DFT results

AuCu₂GaS₄ [No. 40] by PET-OMAD-S (machine-learned potential) => unit cell volume 596.6 Å³, number of formula units Z 4
Hf₂Co₃Fe [No. 166] by SevenNet-l3i5 (machine-learned potential) => unit-cell volume (hexagonal axes, Z = 3) 248.1 Å³, volume per atom 13.78 Å³
K₂SnCl₆ [No. 164] by SOGGA => cell volume V (Z = 1) 252.6 Å³
Ba3CaNb2O9 [P-3m1] by r2SCAN => unit-cell volume (15 atoms) 221.1 Å³
NbMo₃Se₆Te₂ [No. 156] by rev-vdW-DF2 => volume of the unit cell (12 atoms) 263.2 Å³, volume per atom 21.93 Å³
CrPt₂Pd [No. 123] by r2SCAN => unit-cell volume 58.93 Å³, number of formula units Z 1, volume per atom 14.73 Å³
YCdPb [No. 216] by PBEsol => cell volume (12 atoms) 334.5 Å³
Mg₃CuGa₄ [No. 123] by r2SCAN => volume of the conventional unit cell 136.2 Å³, number of atoms in the cell 8
ε-Ti₂N by HSE06 => unit-cell volume (6 atoms) 72.42 Å³
PtAlSi [No. 216] by r2SCAN => unit cell volume 195.0 Å³, number of formula units Z 4
InB₄PSb₄ [No. 82] by r2SCAN => unit-cell volume 382.7 Å³, number of formula units Z 2
ScPb₂NbO₆ [No. 25] by MS2 => unit cell volume (10 atoms) 138.5 Å³, volume per atom 13.85 Å³
ZnIr₂Sn₂ [No. 164] by PBEsol => conventional cell volume (Z = 1) 89.54 Å³, volume per atom 17.91 Å³
Si4GeC2Sn [Pm] by optB88-vdW => unit cell volume 136.8 Å³, number of atoms in the cell 8
MgLa2GeO6 [R-3] by r2SCAN => unit-cell volume (hexagonal axes) 351.9 Å³, number of atoms in the cell 30
Ca₂TeSe₂ [No. 139] by LDA => unit-cell volume 256.8 Å³, number of atoms in the cell 10, volume per atom 25.68 Å³